1. NpU3K4O12 (#229): r²SCAN+U conventional cell volume 636.8 Å³, number of atoms in the cell 40
2. BeCN2 (#8): r²SCAN+rVV10 conventional cell volume (32 atoms) 288.3 Å³
3. ZnMg3O4 (#221): LDA conventional cell volume 74.68 Å³, number of formula units Z 1
4. Nb5ZrN6 (#12): PBE conventional cell volume 264.7 Å³, number of atoms in the cell 24, volume per atom 11.03 Å³
5. Cr2Mn3In (P4/mmm): SOGGA conventional cell volume (6 atoms) 72.32 Å³
6. CoAgCu3 (Imm2): PET-OMat-S (machine-learned potential) conventional cell volume 128.9 Å³, number of formula units Z 2
7. Nb4Ta2Ca3O12 (#25): r2SCAN conventional cell volume (42 atoms) 527.1 Å³
8. La4Te3 (#166): r2SCAN conventional cell volume (hexagonal axes, Z = 3) 765.8 Å³
9. Bi3AgPt4Sr2 (#115): N12 conventional cell volume (Z = 1) 244.2 Å³
10. Al2AgLiTeSe3 (#8): BEEF-vdW conventional cell volume (16 atoms) 418.0 Å³
11. Ga4TeS3Se2 (#8): HSE06 conventional cell volume 549.4 Å³, number of formula units Z 2, volume per atom 27.47 Å³
12. Rh2GdH3 (#166): r2SCAN conventional cell volume (hexagonal axes, 36 atoms) 387.7 Å³, volume per atom 10.77 Å³